Simulation summary

With PBEsol, we obtain for Ni2Ti2SiGe [P-4m2, no. 115] a unit cell volume of 85.66 Å³ and a number of formula units Z of 1.

With r2SCAN, we obtain for Li3Mn2P2F [Imm2] a volume of the conventional unit cell of 237.0 Å³ and a number of formula units Z of 2.

With r2SCAN+rVV10, we obtain for Ga2GeSb [Cm, no. 8] a conventional cell volume (160 atoms) of 3962 Å³.

Calculations on RhNb [P4/mmm, no. 123] with PET-OMat-S (machine-learned potential) yield a unit cell volume of 32.02 Å³, a number of formula units Z of 1 and a volume per atom of 16.01 Å³.

With TM, we obtain for TiSiCSn [R3m, no. 160] a unit-cell volume (hexagonal axes, Z = 3) of 206.3 Å³.

With HSEsol, we obtain for Ga8Be15CdCu8Te32 [P-4, no. 81] a conventional cell volume of 1572 Å³ and a number of formula units Z of 1.

Calculations on antiperovskite SnCa3O with r2SCAN+rVV10 yield a volume of the conventional unit cell (Z = 1) of 110.5 Å³.

With r2SCAN, we obtain for Hf2V2C3 [C2/m] a unit-cell volume (14 atoms) of 169.0 Å³.

Calculations on IrV2Te6 [C2/m, no. 12] with SevenNet-l3i5 (machine-learned potential) yield a cell volume V (Z = 2) of 464.0 Å³.

Calculations on MgLiNaTe2 [P3m1, no. 156] with r2SCAN yield a cell volume (5 atoms) of 140.5 Å³.

Calculations on AlS2 [P-1, no. 2] with r2SCAN+D3(BJ) yield a unit-cell volume of 133.3 Å³, a number of formula units Z of 2 and a volume per atom of 22.21 Å³.

Calculations on Pd2BaS4 [P2_1/m, no. 11] with r2SCAN yield a cell volume V (14 atoms) of 314.6 Å³ and a volume per atom of 22.47 Å³.

Calculations on Mg4Ti5OsO16 [P1] with r2SCAN yield a cell volume of 286.3 Å³ and a number of formula units Z of 1.

With MACE-MPA-0 (machine-learned potential), we obtain for AgCo [P4mm, no. 99] a volume of the conventional unit cell (Z = 3) of 87.68 Å³.

With r2SCAN, we obtain for Pb3CsO6 [P-31m, no. 162] a cell volume V (10 atoms) of 225.4 Å³.

Calculations on Cu2STe [R3m, no. 160] with PBEsol yield a unit cell volume (hexagonal axes) of 480.6 Å³, a number of formula units Z of 6 and a volume per atom of 20.03 Å³.